[r²SCAN] SrGa2As2 in P63/mmc: cell volume V (10 atoms) = 244.1 Å³
[DFT-LDA] Cs3Au2I in Immm: cell volume V = 540.1 Å³, number of atoms in the cell = 12
[GGA-PBEsol] VPt7 in Fm-3m: cell volume V = 472.6 Å³, number of atoms in the cell = 32
[GGA-PBE] Mg8Mn2Zn3C4 in Cmmm: cell volume V = 483.8 Å³, number of formula units Z = 2
[optB88-vdW] AuCl in P42/ncm: cell volume V (8 atoms) = 200.8 Å³
[r²SCAN] Co5Ir2 in C2/m: cell volume V = 170.2 Å³, number of atoms in the cell = 14, volume per atom = 12.16 Å³
[r²SCAN] Na3LiTa4O12 in R32: cell volume V (hexagonal axes, 60 atoms) = 693.5 Å³
[r²SCAN+rVV10] YRu2SiP in I4mm: cell volume V (10 atoms) = 158.7 Å³, volume per atom = 15.87 Å³
[r²SCAN] NiMoH6 in R-3m: cell volume V (hexagonal axes, 24 atoms) = 136.7 Å³
[r²SCAN] Ag2ZnSiSe2Te2 in C2: cell volume V = 430.0 Å³, number of atoms in the cell = 16
[DFT-LDA] BaCaSeS in P1: cell volume V = 331.3 Å³, number of formula units Z = 3
[GGA-PBE] Zn3InAlO6 in R3m: cell volume V (hexagonal axes) = 393.8 Å³, number of formula units Z = 3